When Ti2NbNi2 (#127) is calculated with r2SCAN meta-GGA, the energy above the convex hull is 95 meV atom⁻¹, the atomisation energy per atom is 5.25 eV/atom, the electronic density of states at the Fermi level N(EF) is 0.73 per eV per atom, the bare Sommerfeld coefficient is 8.60 mJ/(mol K²) and the ρ is 7.04 g/cm³. We ran r²SCAN+rVV10 on ZrAt2Cl (#63) and found that its energy above the convex hull is 8 meV atom⁻¹, its electronic density of states at the Fermi level N(EF) is 0.22 per eV per atom, its bare Sommerfeld coefficient is 2.04 mJ/(mol K²), its ρ is 6.22 g/cm³ and its formation energy per atom including spin-orbit coupling is -1.162 eV/atom. We ran r2SCAN meta-GGA on Pt3CuAu2 (#164) and found that its energy above the convex hull is 48 meV atom⁻¹, its atomisation energy per atom is 4.68 eV/atom, its electronic density of states at the Fermi level N(EF) is 0.46 per eV per atom, its bare Sommerfeld coefficient is 6.54 mJ/(mol K²), its ρ is 18.7 g/cm³ and its formation energy per atom including spin-orbit coupling is -0.046 eV/atom. When PdPtNi8 (P4/m) is calculated with PBEsol+DMFT, the coefficient of the T-linear term in the electronic heat capacity is 173.1 mJ/(mol K²). We ran PBEsol+DMFT on Mn23C6 (#225) (at 6 GPa) and found that its coefficient of the T-linear term in the electronic heat capacity is 155.50 mJ/(mol K²). When Ag2NiMnO4 (#13) is calculated with a learned potential, harmonic, at constant volume, without any electrons' part, on a structure that the potential relaxed and DFT didn't, the harmonic phonon heat capacity at 298 K calculated with a machine-learned potential is 155.2 J/(mol K). We ran r2SCAN meta-GGA on PuSn3 (#221) and found that its energy above the convex hull is 0.0 meV atom⁻¹, its atomisation energy per atom is 3.68 eV/atom, its electronic density of states at the Fermi level N(EF) is 0.93 per eV per atom, its bare Sommerfeld coefficient is 8.76 mJ/(mol K²), its ρ is 9.77 g/cm³ and its formation energy per atom including spin-orbit coupling is -0.403 eV/atom. In the lab, it shows a density of 9.96 g/cm³ (AuCu3 type, X-ray density). When Ba2CaIn2As4 (C2/m) is calculated with r²SCAN+rVV10, the constant-volume heat capacity at 50 K is 101.7 J/(mol K), the constant-volume heat capacity at 100 K is 171.9 J/(mol K), the constant-volume heat capacity at 200 K is 208.8 J/(mol K), the constant-volume heat capacity at 298 K is 216.9 J/(mol K), the constant-volume heat capacity at 600 K is 222.3 J/(mol K) and the constant-volume heat capacity at 1000 K is 224.1 J/(mol K). We ran r2SCAN meta-GGA on CaAl6 (#125) and found that its energy above the convex hull is 77 meV atom⁻¹, its atomisation energy per atom is 3.45 eV/atom, its electronic density of states at the Fermi level N(EF) is 0.29 per eV per atom, its bare Sommerfeld coefficient is 4.83 mJ/(mol K²) and its ρ is 2.41 g/cm³. When Ru2VO7 (#13) is calculated with PET-OMat, harmonic, on a structure that the potential relaxed and DFT didn't, the first phononic band gap edge ratio from a machine-learned interatomic potential (upper/lower, 1 when there is no gap) is 1.02, the vibrational zero-point energy calculated with a machine learning force field is 72.0 meV atom⁻¹ and the vibrational entropy at 298 K from a machine-learning potential is 162 J/(mol K). We ran PBEsol+DMFT on Y3Co7Au2 (#166) and found that its coefficient of the T-linear term in the electronic heat capacity is 93.08 mJ/(mol K²). When amorphous Zr18.2Ta11.3Ti1.9O68.6 is calculated with r²SCAN+rVV10 (remark: a learned potential made the glass), the vibrational entropy S_vib at 300 K is 2.31 k_B per atom and the vibrational zero-point energy is 70.2 meV atom⁻¹.